crystal, space group, case, functional, "Seebeck coefficient (1e+18 cm⁻³ doping, 300 K) [uV/K]", "Seebeck coefficient (1e+19 cm⁻³ doping, 300 K) [uV/K]", "Seebeck coefficient (1e+20 cm⁻³ doping, 300 K) [uV/K]"
Hg₂MgS₃, #36, n-type carriers, r2SCAN + spin-orbit coupling, -260, -99, -28